- C54 titanium digermanide in Fddd, #70: r²SCAN+rVV10 unit cell volume 376.1 Å³, number of formula units Z 8, volume per atom 15.67 Å³